Simulation summary

Q: What does DFT-r2SCAN give for Rb2YOs3O12 (R-3m)?
A: The μ_Os is 0.21 μ_B.